Calculated properties

When rhombohedral BiO$_3$V in R3c is calculated with r²SCAN, the unit-cell volume (hexagonal axes) is 368.0 Å³, the number of atoms in the cell is 30 and the volume per atom is 12.27 Å³.